formula, symmetry, method, calculated band gap [eV]
AgFeO(SeO3), #61, r2SCAN+U+rVV10, 2.16
RbCeCoO4, #11, HSE06, 3.16